Simulation summary

melt-quenched amorphous 52.9SiO2-41.3BaO-5.8La2O3 (mol%) / r2SCAN (remark: a learned potential made the glass) / static dielectric constant ε0: 11.083
melt-quenched amorphous 79.5SiO2-16.3Al2O3-4.2P2O5 (mol%) / r2SCAN (remark: a learned potential made the glass) / static dielectric constant ε0: 4.318
melt-quenched amorphous Ge22Te46Se32 / r2SCAN+rVV10 (remark: a learned potential made the glass) / static dielectric constant ε0: 20.4
melt-quenched amorphous 69.3SnO2-24.2Ga2O3-6.5In2O3 (mol%) / r2SCAN (remark: a learned potential made the glass) / static dielectric constant ε0: 13.897
melt-quenched amorphous 44.9Ta2O5-40.6HfO2-14.5ZrO2 (mol%) / r2SCAN (remark: a learned potential made the glass) / static dielectric constant ε0: 17.888
melt-quenched amorphous 50SnO2-50ZnO (mol%) / r2SCAN (remark: a learned potential made the glass) / static dielectric constant ε0: 14.181